DFT results

r2SCAN gives Al_i in Fe-Ni compound FeNi7 in Fm-3m, no. 225 a change in total magnetic moment of the cell on adding one Al atom of -1.42 μB.